Calculated properties

PET-OMAD-S (machine-learned potential) predicts that hexagonal TiSe in P6₃/mmc, no. 194 (-0.5% uniaxial strain along [0001]) has a lowest zone-center optical phonon frequency (negative if imaginary) of 177.9 cm-1. DFT (PBEsol) gives Ca2UP2O10 in C2/m a lowest zone-center optical phonon frequency (negative if imaginary) of -42.39 cm-1, a mean electronic dielectric constant ε_∞ of 3.424 and a n_avg (long-wavelength limit, mean over directions) of 1.850. hybrid DFT (HSE06) predicts that tetragonal ScIrFeB₂ in I4̄m2, no. 119 has a lowest zone-center optical phonon frequency (negative if imaginary) of 170.7 cm-1. DFT (PBEsol) predicts that monoclinic BaAuO₂ in C2/m, no. 12 has a lowest zone-center optical phonon frequency (negative if imaginary) of 43.86 cm-1, an average lattice thermal conductivity at 300 K of 2.966 W/m-K and an isotopically pure lattice thermal conductivity κ_pure at 300 K, averaged over x, y and z of 2.973 W/m-K. DFT (PBEsol) gives tetragonal NaBa₄CuC₂O₁₀ in I4̄2m, no. 121 a lowest zone-center optical phonon frequency (negative if imaginary) of 32.95 cm-1, a mean electronic dielectric constant ε_∞ of 3.817, a n_avg (long-wavelength limit, mean over directions) of 1.954 and an extraordinary minus ordinary refractive index of -0.074. hybrid DFT (HSE06) gives cubic CaAl₂La in Fm3̄m, no. 225 a lowest zone-center optical phonon frequency (negative if imaginary) of 159.2 cm-1. HSE06+D3(BJ) predicts that rhombohedral TaSe₂ in R3̄m, no. 166 (+2.25% shear strain between [1-100] and [11-20]) has a lowest zone-center optical phonon frequency (negative if imaginary) of 157.9 cm-1. r2SCAN+rVV10 predicts that rhombohedral SnGeIn₂S₅ in R3m, no. 160 has a lowest zone-center optical phonon frequency (negative if imaginary) of 29.23 cm-1. DFT (r2SCAN) predicts that MgSc3N in Pm-3m has a lowest zone-center optical phonon frequency (negative if imaginary) of 195.3 cm-1. DFT (PBEsol) predicts that trigonal WNb₂AlC₂ in P3m1, no. 156 has a lowest zone-center optical phonon frequency (negative if imaginary) of 53.27 cm-1. hybrid DFT (HSE06) predicts that cubic BAs (+2% biaxial strain in the (110) plane, other dimensions held) has a lowest zone-center optical phonon frequency (negative if imaginary) of 683.1 cm-1. rVV10 gives HfZrS2Te2 in Cm (+2% biaxial strain in the (100) plane) a lowest zone-center optical phonon frequency (negative if imaginary) of 56.41 cm-1. N12 predicts that trigonal Ti₆Ga₂O in P3̄m1, no. 164 has a lowest zone-center optical phonon frequency (negative if imaginary) of 56.91 cm-1. DFT (PBEsol) gives orthorhombic SrAgIn in Imm2, no. 44 a lowest zone-center optical phonon frequency (negative if imaginary) of 64.30 cm-1, a λ of 0.302 and a mean free path of electrons at 300 K of 8.292 nm. DFT (r2SCAN) gives tetragonal Nb₄Co₃Ir in I4/mmm, no. 139 (-4.5% uniaxial strain along [110], other dimensions held) a lowest zone-center optical phonon frequency (negative if imaginary) of 55.81 cm-1. HSE12s predicts that Mn2N in P63/mmc has a lowest zone-center optical phonon frequency (negative if imaginary) of 126.5 cm-1.